First-principles data

Crystal	Space group	Theory	Result
szomolnokite (FeSO4·H2O)	C2/c	r2SCAN+U	2p orbital population per O atom (occupied states) 5.0; oxygen 2p band centre (filled states only, valence band top at zero) -4.89 eV
Sr2MgReO6	I4/m	r²SCAN	5d orbital population per Re atom (occupied states) 4.1; occupied Re 5d band center relative to the Fermi level -6.50 eV; 2p orbital population per O atom (occupied states) 5.1; occupied O 2p band center relative to the Fermi level -4.66 eV
HfNiGa	#190	r²SCAN	4p orbital population per Ga atom (occupied states) 2.5; occupied Ga 4p band center relative to the Fermi level -3.22 eV
Zr3ZnC2	P63/mmc	r²SCAN	4d orbital population per Zr atom (occupied states) 2.9; 3d orbital population per Zn atom (occupied states) 9.9; occupied Zn 3d band center relative to the Fermi level -6.77 eV; 2p orbital population per C atom (occupied states) 3.3; occupied C 2p band center relative to the Fermi level -2.91 eV
Re₃B	#63	r²SCAN	5d orbital population per Re atom (occupied states) 5.9; occupied Re 5d band center relative to the Fermi level -3.78 eV; 2p orbital population per B atom (occupied states) 2.6; occupied B 2p band center relative to the Fermi level -5.35 eV
DyWO₄Cl	#12	r²SCAN	3p orbital population per Cl atom (occupied states) 5.5; chlorine 3p band centre (filled states only, valence band top at zero) -1.04 eV
Hf₃ZnIn₂	#123	r²SCAN	5d orbital population per Hf atom (occupied states) 3.3; occupied Hf 5d band center relative to the Fermi level -1.82 eV; 3d orbital population per Zn atom (occupied states) 9.9; occupied Zn 3d band center relative to the Fermi level -7.30 eV; 5s orbital population per In atom (occupied states) 1.0; occupied In 5s band center relative to the Fermi level -6.40 eV
Ba₅Au₂	#15	r²SCAN	5p orbital population per Ba atom (occupied states) 6.0; occupied Ba 5p band center relative to the Fermi level -14.54 eV; 5d orbital population per Au atom (occupied states) 9.8; occupied Au 5d band center relative to the Fermi level -4.61 eV
Sr₂Cu₅Si₃	#72	r²SCAN	3d orbital population per Cu atom (occupied states) 9.7; occupied Cu 3d band center relative to the Fermi level -3.28 eV; 3p orbital population per Si atom (occupied states) 3.6; occupied Si 3p band center relative to the Fermi level -2.77 eV
C₂₈H₂₄CoN₆O₈	#2	r2SCAN+rVV10	2p orbital population per N atom (occupied states) 3.6; nitrogen 2p band centre (filled states only, valence band top at zero) -5.13 eV; 1s orbital population per H atom (occupied states) 0.6; hydrogen 1s band centre (filled states only, valence band top at zero) -7.20 eV; 3d orbital population per Co atom (occupied states) 7.2; cobalt 3d band centre (filled states only, valence band top at zero) -1.77 eV
Sc2AgGa2	P4/mbm	r²SCAN	3d orbital population per Sc atom (occupied states) 1.8; occupied Sc 3d band center relative to the Fermi level -1.50 eV; 4d orbital population per Ag atom (occupied states) 9.7; occupied Ag 4d band center relative to the Fermi level -5.25 eV; 4s orbital population per Ga atom (occupied states) 1.2; occupied Ga 4s band center relative to the Fermi level -6.66 eV
C₉H₄CoN₂O₄	#14	r2SCAN+rVV10	2p orbital population per N atom (occupied states) 3.5; nitrogen 2p band centre (filled states only, valence band top at zero) -5.84 eV; 1s orbital population per H atom (occupied states) 0.6; hydrogen 1s band centre (filled states only, valence band top at zero) -7.24 eV
Mg₂Ag₇ZnSb₂	#65	r²SCAN	4d orbital population per Ag atom (occupied states) 9.9; occupied Ag 4d band center relative to the Fermi level -4.91 eV; 3d orbital population per Zn atom (occupied states) 10; occupied Zn 3d band center relative to the Fermi level -7.57 eV; 5s orbital population per Sb atom (occupied states) 1.8; occupied Sb 5s band center relative to the Fermi level -9.41 eV
C4H8Br2N4	P21/c	r2SCAN+rVV10	2p orbital population per C atom (occupied states) 2.7; carbon 2p band centre (filled states only, valence band top at zero) -5.84 eV; 1s orbital population per H atom (occupied states) 0.6; hydrogen 1s band centre (filled states only, valence band top at zero) -6.49 eV; 2p orbital population per N atom (occupied states) 3.3; nitrogen 2p band centre (filled states only, valence band top at zero) -5.61 eV
Mn₂Ge	#62	r²SCAN	3d orbital population per Mn atom (occupied states) 5.7; occupied Mn 3d band center relative to the Fermi level -2.95 eV; 4s orbital population per Ge atom (occupied states) 1.5; occupied Ge 4s band center relative to the Fermi level -9.51 eV; 4p orbital population per Ge atom (occupied states) 3.5; occupied Ge 4p band center relative to the Fermi level -3.63 eV
C9H14CuF3O3S	P-1	r2SCAN+rVV10	3d orbital population per Cu atom (occupied states) 9.6; copper 3d band centre (filled states only, valence band top at zero) -0.59 eV; 1s orbital population per H atom (occupied states) 0.7; hydrogen 1s band centre (filled states only, valence band top at zero) -4.75 eV; 2p orbital population per C atom (occupied states) 2.9; carbon 2p band centre (filled states only, valence band top at zero) -4.58 eV